Simulation summary

Q: What does r²SCAN+rVV10 shifted to the HSE06 gap give for C4H8Cl3GaO (P21/m)?
A: The long-wavelength index of refraction is 1.62, the optical dielectric constant is 2.63, the index of refraction at 589 nm is 1.64, the static electronic birefringence is 0.057, the birefringence at 589 nm is 0.061 and the Abbe coefficient is 55.